Calculated properties

InNbTiZn in Pmmm by r²SCAN => absolute value of the nuclear quadrupole coupling constant of niobium 29.0 MHz, frequency of the uppermost Nb NQR line 4.72 MHz, zinc electric field gradient (Vzz) -6.27 ×10²¹ V/m², ηQ(Zn) 0.21, absolute value of the nuclear quadrupole coupling constant of zinc 18.5 MHz, frequency of the uppermost Zn NQR line 5.50 MHz
Pu2SbTe in P4/mmm by r2SCAN+rVV10 => reflectance at 450 nm 29 %, reflectance at 550 nm 34 %, reflectance at 633 nm 34 %, reflectance at 650 nm 34 %
CsHg2 in Imma by r²SCAN => mean density of states in a window of roughly ±0.2 eV centred on EF 0.656 states/eV per atom
Ca2CuSr in P4/mmm by r²SCAN => E_coh 2.43 eV per atom, volumetric mass density 2.80 g/cc
LiNiTc2O8 in P-3m1 by r2SCAN+U => volume magnetization μ0M 0.077 T, P(EF) -100 %
SrAuZn in Pnma by r²SCAN => bulk modulus K 45 GPa
α-B2CaH8 in Fddd by r²SCAN => calcium electric field gradient (Vzz) -0.79 ×10²¹ V/m², ηQ(Ca) 0.52, absolute value of the nuclear quadrupole coupling constant of calcium 0.779 MHz, frequency of the uppermost Ca NQR line 0.162 MHz, boron electric field gradient (Vzz) -0.24 ×10²¹ V/m², ηQ(B) 0.82
Rh4SiSnZn2 in P4/mmm by r²SCAN => minimum rhodium–silicon bond distance d_min 2.54 Å, minimum rhodium–zinc bond distance d_min 2.54 Å, minimum rhodium–tin bond distance d_min 2.72 Å